Calculated properties

Calculations on Ni4Pd2Pt in Cmmm with r2SCAN + spin-orbit coupling yield a spin contribution to the magnetization of 0.50 T.
Calculations on CsZr6CI14 in Cmce, #64 with r2SCAN+rVV10 shifted to the HSE06 gap yield a static refractive index n(0) of 2.88, an electronic dielectric constant of 8.29 and a refractive index n (λ = 589 nm) of 2.56.
With r2SCAN+rVV10, we obtain for a TiAl3(101)/hexagonal CdSe(11-20) stack (remark: this method failed a lab check: work of separation) a work of separation W_sep of 1.58 J/m2.
With r2SCAN+rVV10, we obtain for CsLiAc2Se4 in Cmcm a minimum lithium–selenium bond distance d_min of 2.56 Å, a minimum actinium–selenium bond distance d_min of 3.05 Å and a minimum cesium–selenium bond distance d_min of 3.65 Å.
Calculations on MnNi9In2 in P4/mmm with r2SCAN yield an on-site magnetic moment m_Mn of 3.54 μB.
With HSE06, we obtain for Sr2Ga3Al4Si in P-4m2, #115 a density of states within about 0.2 eV of the Fermi energy of 0.179 states/eV per atom.
With r2SCAN+U, we obtain for Sr4CrMoO8 in C2/m, #12 (at 600 K) an a-axis lattice thermal conductivity of 3.1 W/(m K), a lattice thermal conductivity along the b axis of 2.6 W/(m K) and a κ_ph ∥ c of 3.0 W/(m K).
With r2SCAN + spin-orbit coupling, we obtain for BaCa2PdO5 in Immm, #71 (remark: The undoped crystal's own electrons and holes change the coefficient by 10 μV/K or more up to 10²⁰ per cm³ at 300 K, up to 10²¹ at 600 K and up to 10²¹ at 900 K, and the second set's often at heavier doping and lower temperature too. Those values, of which some even have their sign reversed, hang on the overlap, and on giving electrons and holes the same relaxation time. r2SCAN can close a real gap. HSE06 gives these bands a gap of 1.29 eV) a Seebeck coefficient at zero doping and 300 K with 1/τ(E) ∝ DOS(E) of -79 μV K⁻¹, a Seebeck coefficient at zero doping and 600 K with 1/τ(E) ∝ DOS(E) of -111 μV K⁻¹ and a Seebeck coefficient at zero doping and 900 K with 1/τ(E) ∝ DOS(E) of -152 μV K⁻¹.
Calculations on a vertical arsenene/BiI3 heterostructure of monolayers with r2SCAN+rVV10 yield a binding energy between the layers of 10.2 meV/Å², an interlayer spacing of 3.71 Å and an interfacial dipole step ΔV of 0.0486 eV.
Calculations on β-NaFeO2-type zinc germanium nitride with optB86b-vdW yield a formation energy per atom of -0.32 eV/atom.
With HSE06, we obtain for the (001) surface of LiInNb3Cl9 in P-1 (ending in Cl over In and Cl, from the bulk band edges) a surface ionization potential of 4.97 eV.
Calculations on a KTiS2(11-20) slab in R3m, #160 (3.5 Å film) with PET-OMAD-S (machine-learned potential) (remark: doubtful: the cell's symmetry or starting geometry may have kept it from a lower structure) yield a surface energy σ of 0.31 J/m2.